DFT results

Calculations on AgGa3Al (P63mc) with r2SCAN yield a mean atoms-in-molecules (AIM) basin volume for Ag of 17.8 Å³, a mean atoms-in-molecules (AIM) basin volume for Ga of 17.6 Å³ and a mean atoms-in-molecules (AIM) basin volume for Al of 14.3 Å³.
With r2SCAN+rVV10, we obtain for C24H34O2S2 (P-1) a mean atoms-in-molecules (AIM) basin volume for C of 9.1 Å³, a mean atoms-in-molecules (AIM) basin volume for H of 6.8 Å³, a mean atoms-in-molecules (AIM) basin volume for O of 17.9 Å³ and a mean atoms-in-molecules (AIM) basin volume for S of 23.6 Å³.
Calculations on HgSn3SbP (P21/m) with r2SCAN+rVV10 yield a mean atoms-in-molecules (AIM) basin volume for Hg of 29.4 Å³, a mean atoms-in-molecules (AIM) basin volume for Sn of 24.7 Å³, a mean atoms-in-molecules (AIM) basin volume for Sb of 33.4 Å³ and a mean atoms-in-molecules (AIM) basin volume for P of 25.2 Å³.
With r2SCAN, we obtain for MoPd7 (I4/mmm) a mean atoms-in-molecules (AIM) basin volume for Mo of 13.2 Å³ and a mean atoms-in-molecules (AIM) basin volume for Pd of 15.2 Å³.
With r2SCAN+U, we obtain for CrF2 (P21/c) a mean atoms-in-molecules (AIM) basin volume for Cr of 11.2 Å³ and a mean atoms-in-molecules (AIM) basin volume for F of 14.0 Å³.
Calculations on LiCr2TiSe6 (P-3m1) with r2SCAN+rVV10 yield a mean atoms-in-molecules (AIM) basin volume for Li of 3.6 Å³, a mean atoms-in-molecules (AIM) basin volume for Cr of 10.3 Å³, a mean atoms-in-molecules (AIM) basin volume for Ti of 9.6 Å³ and a mean atoms-in-molecules (AIM) basin volume for Se of 27.6 Å³.
With r2SCAN, we obtain for Zr2IrIn (P4/mmm) a mean atoms-in-molecules (AIM) basin volume for Zr of 15.2 Å³, a mean atoms-in-molecules (AIM) basin volume for Ir of 23.1 Å³ and a mean atoms-in-molecules (AIM) basin volume for In of 26.0 Å³.
Calculations on sillenite Bi12ZnO20 with r2SCAN yield a mean atoms-in-molecules (AIM) basin volume for Bi of 19.0 Å³, a mean atoms-in-molecules (AIM) basin volume for Zn of 10.5 Å³ and a mean atoms-in-molecules (AIM) basin volume for O of 13.8 Å³.
Calculations on Li2CeLuF8 (I-4) with r2SCAN+U yield a mean atoms-in-molecules (AIM) basin volume for Li of 3.1 Å³, a mean atoms-in-molecules (AIM) basin volume for Ce of 16.6 Å³, a mean atoms-in-molecules (AIM) basin volume for Lu of 11.2 Å³ and a mean atoms-in-molecules (AIM) basin volume for F of 14.4 Å³.
Calculations on MgSc2S3 (P-3m1) with r2SCAN yield a mean atoms-in-molecules (AIM) basin volume for Mg of 5.6 Å³, a mean atoms-in-molecules (AIM) basin volume for Sc of 10.8 Å³ and a mean atoms-in-molecules (AIM) basin volume for S of 26.4 Å³.
With r2SCAN, we obtain for sinnerite (Cu6As4S9) a mean atoms-in-molecules (AIM) basin volume for Cu of 13.5 Å³, a mean atoms-in-molecules (AIM) basin volume for As of 19.7 Å³ and a mean atoms-in-molecules (AIM) basin volume for S of 22.3 Å³.
With r2SCAN, we obtain for ScCrPoO6 (P-31c) a mean atoms-in-molecules (AIM) basin volume for Sc of 8.8 Å³, a mean atoms-in-molecules (AIM) basin volume for Cr of 7.0 Å³, a mean atoms-in-molecules (AIM) basin volume for Po of 12.8 Å³ and a mean atoms-in-molecules (AIM) basin volume for O of 12.9 Å³.